First-principles data

## NbFeB4 (P6/mmm)
r2SCAN meta-GGA results
electric field gradient Vzz at Nb: 5.22 ×10²¹ V/m²
EFG asymmetry parameter η at the Nb site: 0.25
Nb NQCC (absolute value): 40.4 MHz
frequency of the uppermost Nb NQR line: 6.70 MHz
electric field gradient Vzz at Fe: -5.95 ×10²¹ V/m²
EFG asymmetry parameter η at the Fe site: 0.75